r2SCAN predicts that the Ti-Mo compound Ti₂Mo₃ (R3̄m) has an average DOS within approximately ±0.2 eV of the Fermi level of 0.952 states/eV per atom. r2SCAN predicts that hafnium titanium carbide (HfTi₄C₅) (R3̄m) (uniaxially strained by +1.5% along [112̄0]) has an average DOS within approximately ±0.2 eV of the Fermi level of 0.132 states/eV per atom, an energy difference ΔE with respect to the unstrained lattice of 3.374 meV atom⁻¹ and a uniaxial tensile stress (negative in compression) of 6.705 GPa. PBEsol gives Mn₄SnC₂As (P6̄m2) (remark: not the ground state) an average DOS within approximately ±0.2 eV of the Fermi level of 0.601 states/eV per atom, a spin polarisation near the Fermi level of -43.42 %, a largest local spin magnetic moment μ_spin of 1.905 μ_B, a magnetocrystalline anisotropy energy (MAE, easy axis positive) of -0.028 meV atom⁻¹, an E_MCA/V (easy axis positive) of -0.393 MJ/m³ and a local orbital moment on the most magnetic species of 0.006 μ_B. WC predicts that B2 nickel monoaluminide (Pm3̄m) has an average DOS within approximately ±0.2 eV of the Fermi level of 0.414 states/eV per atom and a mean magnitude of the group velocity on the Fermi surface of 6.996 10⁵ m/s. LDA predicts that copper gallium manganese selenide (Cu₂GaMnSe₄) (I4̄2m) has an average DOS within approximately ±0.2 eV of the Fermi level of 0.325 states/eV per atom, a spin polarisation near the Fermi level of 98.55 % and a largest local spin magnetic moment μ_spin of 3.906 μ_B. HSE12s predicts that V3S2 (I4/mmm) (at 3 GPa) has an average DOS within approximately ±0.2 eV of the Fermi level of 0.553 states/eV per atom. r2SCAN gives zirconium nickel phosphide (ZrNi₂P₂) (I4/mmm) an average DOS within approximately ±0.2 eV of the Fermi level of 0.338 states/eV per atom, a directionally averaged bare plasma frequency of 3.861 eV, an in-plane Drude plasma frequency of 3.894 eV, a bare c-axis plasma frequency ω_p,c of 3.793 eV, a direction-averaged resistivity scaling figure of merit (ρ_0λ) of 16.39 10⁻¹⁶ Ω m² and an ab-plane ρ × λ of 16.53 10⁻¹⁶ Ω m². HSE12s+SOC predicts that Zr2Zn2Ag2InAl (P-4m2) has an average DOS within approximately ±0.2 eV of the Fermi level of 0.280 states/eV per atom. PBEsol gives SnHg₄Se₂Te₃ (R3m) (using the SnPb₄Se₂Te₃ cell parameters) an average DOS within approximately ±0.2 eV of the Fermi level of 0.268 states/eV per atom. PBEsol gives the V-Sn compound VSn (P2₁3) an average DOS within approximately ±0.2 eV of the Fermi level of 0.706 states/eV per atom and an energy relative to the P6/mmm phase of 125.2 meV atom⁻¹. rMGGAC predicts that tricobalt nitride (P6₃22) has an average DOS within approximately ±0.2 eV of the Fermi level of 0.840 states/eV per atom, a spin polarisation near the Fermi level of -71.87 % and a largest local spin magnetic moment μ_spin of 1.391 μ_B. PBEsol+SOC gives the Ti-Mo-Ir compound Ti₄MoIr₃ (I4/mmm) an average DOS within approximately ±0.2 eV of the Fermi level of 0.545 states/eV per atom.